Crystal, Space group, System, Method, "Superconducting critical temperature Tc (isotropic Migdal–Eliashberg, r2SCAN, with any spin–orbit coupling correction) [K]"
YSc2Zr, R-3m, spin-orbit: if heavy, isotropic Eliashberg theory in r2SCAN, 8.3